{"compound": "monoclinic Mn4Fe3Ni5 intermetallic", "space_group": "Cm", "system": "Al(Ni) (site 5 of 5), 1 of 15 replaced", "method": "r²SCAN+rVV10", "remark": "not the ground state", "density of electronic states g(E) within roughly 0.4 eV on either side of the Fermi level [states/eV per atom]": 0.689, "electron spin polarization in an energy window around E_F [%]": -52.69, "total spin moment per cell [μ_B]": 78.92, "largest atomic spin magnetic moment [μ_B]": 3.700}
{"compound": "orthorhombic LaNi intermetallic", "space_group": "Cmcm", "method": "r2SCAN", "max. phonon frequency [1/cm]": 150, "average phonon frequency ⟨ω⟩ [1/cm]": 89, "Θ_D from the first moment of the phonon DOS [K]": 171, "largest gap in the vibrational density of states (VDOS) [1/cm]": 0, "zero-point vibrational energy [meV atom⁻¹]": 16.6, "constant-volume specific heat (Cv, 298 K) [J g⁻¹ K⁻¹]": 0.248, "expt.": "Debye temperature 166 K (CrB type, from Bloch-Grüneisen fit to resistivity, Bloch-Grüneisen resistivity fit)"}
{"compound": "rhombohedral Fe3Ni2P6TeO24", "space_group": "R3", "method": "r²SCAN+U", "electron effective mass m_n* (density of states) [m_e]": 1.2, "conduction-band effective DOS at room temperature [cm⁻³]": 3.4e+19, "energy offset of the next same-spin conduction band [eV]": 1.52, "separation between the spin-up and spin-down conduction band minima [eV]": 1.61, "effective mass of holes [m_e]": 8.8, "m_h* (DOS) [m_e]": 6.1}
{"compound": "orthorhombic BaAuBi2 intermetallic", "space_group": "Cmcm", "method": "r²SCAN+rVV10", "reflectivity (450 nm) [%]": 42, "reflectivity (550 nm) [%]": 44, "reflectivity (633 nm) [%]": 45, "reflectivity (650 nm) [%]": 46}
{"compound": "MnCoIn", "space_group": "I4mm", "method": "HISS", "theoretical band-gap energy [eV]": 0.0}
{"compound": "AgIn", "space_group": "P21/m", "method": "r2SCAN", "remark": "metallic, and in good metals electrons carry most of the heat", "Pugh ratio (K/G)": 4.17, "longitudinal elastic wave velocity (v_l) [km s⁻¹]": 3.12, "v_t [km s⁻¹]": 1.33, "Debye-averaged speed of sound [km s⁻¹]": 1.50, "Debye temperature θ_D [K]": 162, "lower limit of lattice thermal conductivity [W m⁻¹ K⁻¹]": 0.42}
{"compound": "La2YSnN", "space_group": "P4/mmm", "method": "r²SCAN+rVV10", "La 5d electron count per atom (filled states)": 2.0, "lanthanum 5d band centre (filled states only, Fermi level at zero) [eV]": -2.23, "La 4f electron count per atom (filled states)": 0.2, "lanthanum 4f band centre (filled states only, Fermi level at zero) [eV]": -2.12, "Y 4d electron count per atom (filled states)": 1.7, "yttrium 4d band centre (filled states only, Fermi level at zero) [eV]": -2.10}
{"compound": "Mg2Sc2Ir4B", "space_group": "I4/mmm", "system": "(101) surface, 18.7 Å film", "method": "PBEsol", "surface energy σ [J/m2]": 1.6}
{"compound": "IrSi on AlN(10-10)", "method": "r2SCAN", "interfacial energy per unit area (γ_int) [J/m2]": 2.26}
{"compound": "monoclinic rubidium lithium barium chloride (RbLiBaCl4)", "space_group": "P21/m", "method": "r²SCAN with spin–orbit coupling", "spin splitting ΔE_VB [meV]": 0.00, "valence-band spin-splitting coefficient α [eV Å]": 0.00, "CB spin splitting [meV]": 0.00, "SOC-induced spin-splitting parameter α (conduction band) [eV Å]": 0.00}
{"compound": "P212121 BaSiO3(001) on P-6m2 InSe(0001)", "method": "r²SCAN+rVV10", "work of separation [J/m2]": 0.29, "shortest interatomic distance across the interface [Å]": 3.19, "interface dipole (ID) [eV]": -0.42}
{"compound": "orthorhombic ordered Sn0.25Ge0.75Te", "space_group": "Pmmm", "method": "r²SCAN+rVV10", "mean atomic volume [Å³/atom]": 28}
{"compound": "orthorhombic barium neodymium oxide (BaNd2O4)", "space_group": "Pnma", "method": "r2SCAN", "mean atomic volume [Å³/atom]": 17}
{"compound": "monoclinic cesium lithium osmium hydride (CsLiOsH6)", "space_group": "Cm", "method": "r2SCAN", "average electron effective mass [m_e]": 0.40}
{"compound": "trigonal zirconium vanadium iodide (ZrVI6)", "space_group": "P-31m", "method": "r²SCAN+U+rVV10", "mean atomic volume [Å³/atom]": 38}
{"compound": "triclinic Ag3Au7Al2 intermetallic", "space_group": "P-1", "method": "r2SCAN", "mean Ag Bader volume [Å³]": 17.6, "mean Au Bader volume [Å³]": 21.8, "mean Al Bader volume [Å³]": 6.9}